Within WC, EuGe2-type calcium disilicide (P-3m1) (remark: doubtful: it includes the strain energy of another functional's geometry) is found to have a ΔE relative to R-3m of 8.43 meV per atom.
simple cubic elemental bismuth was studied in rSCAN (remark: doubtful: it includes the strain energy of another functional's geometry), where its ΔE relative to R-3m equals 68.11 meV per atom.